DFT results

trigonal Ag₈CuSn₃ (P3m1) by HISS => unit cell volume 236.5 Å³, number of formula units Z 1
tetragonal lead zirconate (PbZrO₃) (P4mm) by PBE => volume of the unit cell (5 atoms) 74.84 Å³
monoclinic TlSbO₂ (C2/c) by r2SCAN => cell volume V 705.3 Å³, number of formula units Z 8
tetragonal Ti₂Ga (I4/mcm) by r2SCAN => volume of the conventional unit cell (12 atoms) 199.0 Å³, volume per atom 16.58 Å³
tetragonal Pa₃Al (I4/mmm) by r2SCAN => unit cell volume 182.0 Å³, number of atoms in the cell 8
orthorhombic Ba₂AgAuIn (Imm2) by PET-MAD-S 1.6 (machine-learned potential) => cell volume 311.3 Å³, number of atoms in the cell 10
trigonal hafnium ditelluride (HfTe₂) (P-3m1) by PET-OMAD-S (machine-learned potential) => unit cell volume 86.94 Å³, number of formula units Z 1, volume per atom 28.98 Å³
tetragonal Th₄O₄Se₃S (I4mm) by PBEsol => cell volume V 439.1 Å³, number of formula units Z 2
Zr2Ir6B (Fm-3m) by r2SCAN => conventional cell volume 526.0 Å³, number of formula units Z 4, volume per atom 14.61 Å³
tetragonal CeTeCl (P4/nmm) by PBEsol => unit cell volume 158.0 Å³, number of atoms in the cell 6
tetragonal Fr₄NpO₅ (I4) by r²SCAN+U => cell volume 514.8 Å³, number of formula units Z 2
In3AlAs4 (Amm2) by PET-OMAD-S (machine-learned potential) => unit cell volume 429.4 Å³, number of formula units Z 2